According to r²SCAN+rVV10, Cl2 I2 In2 Sn1 (No. 71) has a Sn–Cl nearest-neighbor distance of 2.84 Å, a Sn–I nearest-neighbor distance of 3.13 Å and an In–I nearest-neighbor distance of 3.27 Å.

At the r2SCAN level, Cu3 Ir1 Zn1 (No. 11) shows a Cu–Zn nearest-neighbor distance of 2.53 Å, a dNN(Cu–Cu) of 2.54 Å and an Ir–Zn nearest-neighbor distance of 2.54 Å.

According to r2SCAN, Cu4 Ge1 S4 (No. 14) has a Cu–S nearest-neighbor distance of 2.21 Å and a Ge–S nearest-neighbor distance of 2.24 Å.

According to r2SCAN, As1 B2 Nb4 Sn1 (No. 187) has a Nb–B nearest-neighbor distance of 2.27 Å, a Nb–As nearest-neighbor distance of 2.64 Å and a Nb–Sn nearest-neighbor distance of 2.96 Å.

At the r2SCAN level, Sn6 Sr3 Y1 (No. 167) shows a dNN(Sn–Sn) of 2.85 Å, an Y–Sn nearest-neighbor distance of 3.18 Å and a Sr–Sn nearest-neighbor distance of 3.36 Å.

At the r²SCAN+U level, Na2Ni(PO4)F (P21/c) shows a P–O nearest-neighbor distance of 1.52 Å, a Ni–F nearest-neighbor distance of 2.02 Å, a Na–O nearest-neighbor distance of 2.28 Å and a Na–F nearest-neighbor distance of 2.32 Å.

At the r2SCAN level, Mn1 Ta2 Te4 (No. 12) shows a Mn–Te nearest-neighbor distance of 2.76 Å and a Ta–Te nearest-neighbor distance of 2.77 Å.

At the r2SCAN level, Hf1 Si1 Zr1 (No. 189) shows a Hf–Si nearest-neighbor distance of 2.64 Å and a Zr–Si nearest-neighbor distance of 2.91 Å.

According to r2SCAN, ZrCuGe (Pnma) has a Cu–Ge nearest-neighbor distance of 2.41 Å and a Zr–Ge nearest-neighbor distance of 2.81 Å.

According to r2SCAN, Fe1 Ga1 Pt14 (No. 38) has a Pt–Ga nearest-neighbor distance of 2.62 Å, a Fe–Pt nearest-neighbor distance of 2.63 Å and a dNN(Pt–Pt) of 2.72 Å.

According to r²SCAN+rVV10, C9H12N6O5 (P-1) has a H–N nearest-neighbor distance of 1.01 Å, a H–O nearest-neighbor distance of 1.03 Å, a C–H nearest-neighbor distance of 1.09 Å, a C–O nearest-neighbor distance of 1.22 Å, an O–N nearest-neighbor distance of 1.26 Å and a C–N nearest-neighbor distance of 1.32 Å.

According to r2SCAN, As2 K2 O8 Sn1 (No. 147) has an As–O nearest-neighbor distance of 1.66 Å, a Sn–O nearest-neighbor distance of 2.05 Å and a K–O nearest-neighbor distance of 2.62 Å.

At the r2SCAN level, Au4Ge2Bi3 (P-1) shows an Au–Ge nearest-neighbor distance of 2.57 Å and an Au–Bi nearest-neighbor distance of 2.82 Å.

According to r2SCAN, Cr1 Fe1 Ir6 (No. 187) has a Fe–Ir nearest-neighbor distance of 2.65 Å and a Cr–Ir nearest-neighbor distance of 2.66 Å.

According to r2SCAN, Cr2 Mn1 N1 Sn1 (No. 123) has a Mn–N nearest-neighbor distance of 2.03 Å, a Cr–N nearest-neighbor distance of 2.07 Å and a Cr–Sn nearest-neighbor distance of 2.90 Å.

At the r²SCAN+rVV10 level, Ba2ScTaSe6 (Fm-3m) shows a Ta–Se nearest-neighbor distance of 2.53 Å, a Sc–Se nearest-neighbor distance of 2.61 Å and a Ba–Se nearest-neighbor distance of 3.64 Å.

At the r2SCAN level, Mg1 Ni1 Y1 Zn1 (No. 216) shows a Mg–Ni nearest-neighbor distance of 2.87 Å, an Y–Ni nearest-neighbor distance of 2.87 Å and an Y–Zn nearest-neighbor distance of 2.87 Å.

According to r2SCAN, Ag1 S1 Sc1 Se1 (No. 160) has an Ag–S nearest-neighbor distance of 2.43 Å, a Sc–S nearest-neighbor distance of 2.56 Å and an Ag–Se nearest-neighbor distance of 2.75 Å.

According to r2SCAN, Ag2 O4 P1 Rb1 (No. 121) has a P–O nearest-neighbor distance of 1.55 Å, an Ag–O nearest-neighbor distance of 2.36 Å and a Rb–O nearest-neighbor distance of 2.94 Å.

At the r2SCAN level, Cl1 K1 O3 S1 (No. 164) shows a S–O nearest-neighbor distance of 1.45 Å, a S–Cl nearest-neighbor distance of 2.12 Å and a K–O nearest-neighbor distance of 2.72 Å.

At the r2SCAN level, N1 S3 Se3 Y8 (No. 166) shows an Y–N nearest-neighbor distance of 2.48 Å, an Y–S nearest-neighbor distance of 2.69 Å and an Y–Se nearest-neighbor distance of 2.87 Å.

According to r2SCAN, As1 Nb1 Ru1 (No. 62) has a Ru–As nearest-neighbor distance of 2.44 Å and a Nb–As nearest-neighbor distance of 2.69 Å.

At the r2SCAN level, Ni2Zn (P2/m) shows a dNN(Ni–Ni) of 2.47 Å and a Ni–Zn nearest-neighbor distance of 2.47 Å.

According to r2SCAN, Ba1 In3 (No. 194) has a dNN(In–In) of 3.12 Å and a Ba–In nearest-neighbor distance of 3.60 Å.

At the r2SCAN level, Ba12 In1 Zn5 (No. 71) shows a dNN(Zn–Zn) of 2.50 Å, a Ba–Zn nearest-neighbor distance of 3.46 Å and a Ba–In nearest-neighbor distance of 3.71 Å.

According to r²SCAN+rVV10, Bi4 Ni1 Pa2 (No. 115) has a Ni–Bi nearest-neighbor distance of 2.63 Å, a Pa–Ni nearest-neighbor distance of 3.02 Å and a dNN(Bi–Bi) of 3.18 Å.

At the r²SCAN+rVV10 level, 3R-ZrCl2 shows a Zr–Cl nearest-neighbor distance of 2.60 Å.

At the r2SCAN level, HfNi5P4 (Immm) shows a Ni–P nearest-neighbor distance of 2.19 Å and a Hf–P nearest-neighbor distance of 2.65 Å.

According to r2SCAN, C1 Cl1 La1 N2 (No. 11) has a C–N nearest-neighbor distance of 1.21 Å, a La–N nearest-neighbor distance of 2.56 Å and a La–Cl nearest-neighbor distance of 3.05 Å.

At the r²SCAN+rVV10 level, Bi2 Sn5 Y3 (No. 65) shows a dNN(Sn–Sn) of 3.00 Å, a Sn–Bi nearest-neighbor distance of 3.17 Å and an Y–Sn nearest-neighbor distance of 3.17 Å.

At the r2SCAN level, ZnIn3Ga3Ge2 (P-62m) shows a Ga–Ge nearest-neighbor distance of 2.73 Å, a Zn–Ga nearest-neighbor distance of 2.76 Å and a Zn–In nearest-neighbor distance of 2.85 Å.

At the r2SCAN level, ordered Mg0.5Zn0.5SO4 (No. 14) shows a S–O nearest-neighbor distance of 1.46 Å, a Zn–O nearest-neighbor distance of 1.95 Å and a Mg–O nearest-neighbor distance of 1.99 Å.